V2SSeTe2 [R3m] (on the lattice of Zr2SSeTe2) was studied in PBEsol+DMFT, where its Sommerfeld coefficient equals 49.842 mJ/(mol K²).